Computed values

Calculations on UNi2Ge2 (I4/mmm) with r2SCAN yield a unit cell volume (10 atoms) of 161.4 Å³.